Calculations on tetragonal Ti2SiBiTe2 (P-4m2) with optB88-vdW yield a unit-cell volume (6 atoms) of 132.1 Å³. Calculations on cubic TaBiBa2O6 (Fm-3m) with MACE-MPA-0 (machine-learned potential) yield a conventional cell volume of 659.4 Å³ and a number of atoms in the cell of 40. Calculations on monoclinic EuSr2SbO6 (P21/c) with DFT (r2SCAN) yield a cell volume (Z = 2) of 288.4 Å³ and a volume per atom of 14.42 Å³. With OFR2, we obtain for Cu3Au-type Au3Pd a unit-cell volume (Z = 1) of 65.92 Å³ and a volume per atom of 16.48 Å³. With DFT (r2SCAN), we obtain for hexagonal SnZnY (P63/mmc) a unit cell volume of 277.7 Å³ and a number of formula units Z of 4. With DFT (r2SCAN), we obtain for CoMn2TaO6 (Ibca) a volume of the conventional unit cell of 904.0 Å³ and a number of atoms in the cell of 80. Calculations on L12 Pd3V with rSCAN (remark: not the ground state) yield a cell volume V of 58.46 Å³, a number of atoms in the cell of 4 and a volume per atom of 14.62 Å³. With MACE-MPA-0 (machine-learned potential), we obtain for orthorhombic PbSiCSn (Pmm2) a unit cell volume (8 atoms) of 178.6 Å³. With r²SCAN+D3(BJ), we obtain for triclinic H2InI3Br2 (P1) a unit-cell volume (8 atoms) of 273.4 Å³ and a volume per atom of 34.17 Å³. Calculations on Ba3MnN3 (P63/m) with PET-OMat-S (machine-learned potential) yield a cell volume of 332.0 Å³, a number of atoms in the cell of 14 and a volume per atom of 23.72 Å³. Calculations on tetragonal CoMn3As2 (P-4m2) with DFT (r2SCAN) yield a conventional cell volume (Z = 1) of 89.40 Å³ and a volume per atom of 14.90 Å³. With DFT-PBEsol, we obtain for Mg4SiGe3P2As6 (P1) a unit-cell volume of 377.6 Å³, a number of formula units Z of 1 and a volume per atom of 23.60 Å³. With optB88-vdW, we obtain for CABB double perovskite a unit cell volume of 1454 Å³ and a number of atoms in the cell of 40. With HSE03, we obtain for monoclinic CaSrN4 (C2) a unit cell volume (12 atoms) of 170.6 Å³. Calculations on tetragonal Lu2CeSi2C (P4/mmm) with DFT (r2SCAN) yield a conventional cell volume of 125.0 Å³ and a number of atoms in the cell of 6. With SOGGA, we obtain for tetragonal AlReMn (I4mm) a unit cell volume (Z = 2) of 75.68 Å³. Calculations on orthorhombic SnCo2NiO6 (Pna21) with r²SCAN+U+rVV10 yield a volume of the conventional unit cell of 416.4 Å³, a number of formula units Z of 4 and a volume per atom of 10.41 Å³. Calculations on rhombohedral YbSbN2 (R-3m) with DFT-PBE yield a conventional cell volume (hexagonal axes) of 176.2 Å³ and a number of formula units Z of 3. With DFT (r2SCAN), we obtain for monoclinic MoZnMgO5 (C2/m) a cell volume (32 atoms) of 447.7 Å³. With DFT-PBE, we obtain for rhombohedral yttrium chromite (YCrO3) (R3c) a volume of the conventional unit cell (hexagonal axes) of 340.1 Å³, a number of formula units Z of 6 and a volume per atom of 11.34 Å³. With Stillinger-Weber (force field), we obtain for Zn4Te3Se (P-43m) a cell volume of 215.2 Å³ and a number of formula units Z of 1. Calculations on zinc-blende beryllium telluride with PET-OMat-S (machine-learned potential) yield a conventional cell volume of 182.0 Å³, a number of formula units Z of 4 and a volume per atom of 22.75 Å³. Calculations on beta-Mn-type Al2Mo3C with DFT (r2SCAN) yield a volume of the unit cell of 321.8 Å³, a number of atoms in the cell of 24 and a volume per atom of 13.41 Å³. Calculations on triclinic Y4O5 (P-1) with DFT (r2SCAN) yield a unit cell volume (36 atoms) of 601.9 Å³.